{"compound": "Cu2MnCl4", "space_group": "Cmmm", "method": "HSE06", "maximum magnitude of the atomic-sphere moment μ(Mn) [μ_B]": 4.47}
{"compound": "CoRe₂O₈ (cobalt rhenium oxide)", "space_group": "No. 164", "method": "HSE06", "maximum magnitude of the atomic-sphere moment μ(Co) [μ_B]": 2.64}